Ca$_{4}$InSb in No. 123, P$_{\mathrm{Sb}}$ center, 1 in 4 by r²SCAN => density of states within about 0.4 eV of the Fermi level 0.345 states/eV per atom